DFT results

According to r2SCAN+rVV10, CdInSbTe (space group No. 160) has a rigidity modulus of 12 GPa and a tensile modulus of 34 GPa.

According to r2SCAN shifted to the HSE06 gap, Dy2OSeF2 (space group No. 176) has a no(589 nm) of 2.14 and a n (E ∥ c, λ = 589 nm) of 2.27.

According to r2SCAN, Y3InO (space group No. 139) has a single-crystal elastic constant C11 of 104 GPa, a single-crystal elastic constant C12 of 85.2 GPa, a single-crystal elastic constant C13 of 38.2 GPa, a single-crystal elastic constant C33 of 126 GPa, a single-crystal elastic constant C44 of 39.5 GPa and a single-crystal elastic constant C66 of 59.9 GPa.

According to r2SCAN+rVV10, NaAg2Br3 (space group No. 139) has an energy spacing of the two uppermost valence bands of 0.00 eV.

According to r2SCAN+rVV10, Pmmm KAuO2(011) on P42/mnm NiF2(110) has an interface separation energy of 1.63 J/m^2, a d_min (film–substrate) of 2.01 Å and an interfacial dipole of -2.04 eV.

According to ωB97X, ordered Sr0.5Ca0.5F2 (space group No. 65) has a calculated bandgap of 13.30 eV.

At the r2SCAN+rVV10 level, the Mössbauer hyperfine parameters of 57Fe in C14H20BClFeOSn (space group No. 2) shows an isomer shift (IS) at the Fe site relative to α-Fe of 0.41 mm/s, a quadrupole splitting ΔEQ of Fe of 1.82 mm/s, an iron electric field gradient (Vzz) of 10.9 ×10²¹ V/m² and an asymmetry parameter η of the Fe EFG tensor of 0.14.

According to r2SCAN+rVV10, RbPu2Cl7 (space group No. 65) has an electron band mass of 6.70 m_0.